Computed values

formula & space group & method & result & experiment \\
\hline
potassium yttrium oxide (KYO2) & No. 166 & DFT-r2SCAN & crystallographic density Dx 4.15 g/cm³; energy relative to the most stable decomposition products -141 meV/atom; atomisation energy per atom 5.68 eV/atom & - \\
palladium(II) sulfide (PdS) & No. 131 & DFT-r2SCAN & crystallographic density Dx 6.10 g/cm³; energy relative to the most stable decomposition products 8 meV/atom; atomisation energy per atom 3.99 eV/atom & PdS (P42/m): cohesive energy = 724 kJ/mol (heats of formation); PdS (tetragonal, P42/m): density = 6.6 g/cm³ (298.15 K) \\
B4AsP3 & P-43m & DFT-r2SCAN & crystallographic density Dx 3.61 g/cm³; energy relative to the most stable decomposition products 19 meV/atom; atomisation energy per atom 5.10 eV/atom & - \\
intermetallic LiYSn & No. 186 & r2SCAN+rVV10 & crystallographic density Dx 5.16 g/cm³; energy relative to the most stable decomposition products 8 meV/atom; atomisation energy per atom 3.92 eV/atom; density of states at the Fermi energy 0.18 per eV per atom & - \\
K6Ti2S9 & P2 & r2SCAN+rVV10 & crystallographic density Dx 2.29 g/cm³; energy relative to the most stable decomposition products 49 meV/atom; atomisation energy per atom 3.90 eV/atom & - \\
cobalt chromium tantalum oxide (Co2CrTaO6) & No. 146 & r2SCAN+U & crystallographic density Dx 6.98 g/cm³; energy relative to the most stable decomposition products 34 meV/atom & - \\
zirconium nickel silicide (Zr6NiSi2) & No. 87 & DFT-r2SCAN & crystallographic density Dx 6.38 g/cm³; energy relative to the most stable decomposition products 43 meV/atom; atomisation energy per atom 5.96 eV/atom; density of states at the Fermi energy 0.91 per eV per atom & - \\
lithium calcium carbide (Li2CaC) & No. 59 & DFT-r2SCAN & crystallographic density Dx 1.96 g/cm³; atomisation energy per atom 2.96 eV/atom; density of states at the Fermi energy 0.071 per eV per atom & - \\
strontium cobalt fluoride (SrCoF5) & No. 15 & PBE+U & crystallographic density Dx 3.49 g/cm³ & - \\
beta-AlB4Lu & - & r2SCAN+rVV10 & crystallographic density Dx 6.98 g/cm³; energy relative to the most stable decomposition products -38 meV/atom; atomisation energy per atom 6.14 eV/atom; density of states at the Fermi energy 0.11 per eV per atom & - \\
Li3Fe5Mo2O10 & P-1 & r2SCAN+U & crystallographic density Dx 5.51 g/cm³; energy relative to the most stable decomposition products 24 meV/atom & - \\
O2SU2 & No. 164 & DFT-r2SCAN & crystallographic density Dx 10.10 g/cm³; atomisation energy per atom 6.89 eV/atom; density of states at the Fermi energy 0.03 per eV per atom & - \\
scheelite-type sodium pertechnetate & No. 88 & DFT-r2SCAN & crystallographic density Dx 3.74 g/cm³; energy relative to the most stable decomposition products -143 meV/atom; atomisation energy per atom 4.89 eV/atom & - \\
barium magnesium zirconium oxide (Ba4MgZr3O11) & No. 38 & DFT-r2SCAN & crystallographic density Dx 5.69 g/cm³; atomisation energy per atom 6.40 eV/atom & - \\
intermetallic Nb2Ir2BeGa2 & No. 122 & DFT-PBE & crystallographic density Dx 10.73 g/cm³; energy relative to the most stable decomposition products 12 meV/atom; atomisation energy per atom 5.83 eV/atom & - \\
Ti9Rh7 & Pm-3m & DFT-PBE & crystallographic density Dx 7.91 g/cm³; energy relative to the most stable decomposition products 16 meV/atom; atomisation energy per atom 6.16 eV/atom; density of states at the Fermi energy 1.15 per eV per atom & - \\
lithium magnesium germanide (Li8MgGe) & No. 160 & DFT-PBE & crystallographic density Dx 1.39 g/cm³; energy relative to the most stable decomposition products 36 meV/atom; atomisation energy per atom 1.95 eV/atom; density of states at the Fermi energy 0.30 per eV per atom & - \\
intermetallic Y6Fe16Co7 & No. 225 & DFT-r2SCAN & crystallographic density Dx 7.08 g/cm³; energy relative to the most stable decomposition products 23 meV/atom; atomisation energy per atom 4.67 eV/atom; density of states at the Fermi energy 0.56 per eV per atom & - \\
dysprosium silver germanide (DyAgGe) & No. 189 & DFT-r2SCAN & crystallographic density Dx 9.28 g/cm³; energy relative to the most stable decomposition products -73 meV/atom; density of states at the Fermi energy 0.10 per eV per atom & - \\
Ba4SrPtTl2 & Fmmm & DFT-PBE & crystallographic density Dx 6.24 g/cm³; energy relative to the most stable decomposition products 30 meV/atom; atomisation energy per atom 2.78 eV/atom; density of states at the Fermi energy 1.07 per eV per atom & - \\
KNa2Cu3Te3 & P-6m2 & DFT-r2SCAN & crystallographic density Dx 4.78 g/cm³; energy relative to the most stable decomposition products 22 meV/atom; atomisation energy per atom 3.02 eV/atom & - \\
cobalt orthoborate kotoite & - & r2SCAN+U+rVV10 & crystallographic density Dx 4.70 g/cm³; energy relative to the most stable decomposition products 12 meV/atom & - \\
Rb2STe2 & No. 9 & DFT-r2SCAN & crystallographic density Dx 4.00 g/cm³; energy relative to the most stable decomposition products 23 meV/atom; atomisation energy per atom 2.70 eV/atom & - \\
titanium beryllium silicide (TiBe2Si2) & No. 139 & DFT-PBE & crystallographic density Dx 3.19 g/cm³; energy relative to the most stable decomposition products 306 meV/atom; atomisation energy per atom 4.41 eV/atom; density of states at the Fermi energy 0.44 per eV per atom & - \\
tin triphosphide (SnP3) & No. 166 & DFT-PBE & crystallographic density Dx 4.06 g/cm³; energy relative to the most stable decomposition products -13 meV/atom; atomisation energy per atom 3.44 eV/atom; density of states at the Fermi energy 0.23 per eV per atom & density = 4.1 g/cm³ (273 K) \\
zirconium copper antimonide (Zr3Cu3Sb4) & No. 220 & DFT-r2SCAN & crystallographic density Dx 7.97 g/cm³; energy relative to the most stable decomposition products 209 meV/atom; atomisation energy per atom 4.20 eV/atom; density of states at the Fermi energy 0.82 per eV per atom & - \\
LaPd3S4 & Pm-3n & DFT-r2SCAN & crystallographic density Dx 6.28 g/cm³; energy relative to the most stable decomposition products -40 meV/atom; atomisation energy per atom 4.63 eV/atom; density of states at the Fermi energy 0.44 per eV per atom & - \\
BiPO4 & P21/m & r2SCAN+D4 & crystallographic density Dx 6.30 g/cm³; energy relative to the most stable decomposition products 5 meV/atom & density = 6.323 g/cm³ \\
scandium osmium beryllium silicide (Sc3OsBe3Si2) & No. 189 & DFT-r2SCAN & crystallographic density Dx 5.07 g/cm³; atomisation energy per atom 4.99 eV/atom; density of states at the Fermi energy 0.572 per eV per atom & - \\
C7P2O3 & P3 & r2SCAN+rVV10 & crystallographic density Dx 1.88 g/cm³; energy relative to the most stable decomposition products 110 meV/atom; atomisation energy per atom 6.45 eV/atom; density of states at the Fermi energy 0.01 per eV per atom & - \\
GeHfTe & No. 129 & DFT-r2SCAN & crystallographic density Dx 9.77 g/cm³; energy relative to the most stable decomposition products 32 meV/atom; atomisation energy per atom 4.90 eV/atom; density of states at the Fermi energy 0.13 per eV per atom & density = 9.88 g/cm³ (tetragonal, X-ray density) \\
Co2O3 & R-3c & DFT-r2SCAN & crystallographic density Dx 6.54 g/cm³; energy relative to the most stable decomposition products -39 meV/atom; atomisation energy per atom 4.92 eV/atom & Co2O3 (phase not stated): density = 5.18 g/cm³ (given as specific gravity) \\